{"compound": "In3AsSb2", "space_group": "Cmc21", "method": "PET-OMat-S (machine-learned potential)", "cell volume [Å³]": 675.9, "number of formula units Z": 4, "volume per atom [Å³]": 28.16}
{"compound": "AgAlO2", "space_group": "I-42d", "method": "HSE", "cell volume (16 atoms) [Å³]": 203.9}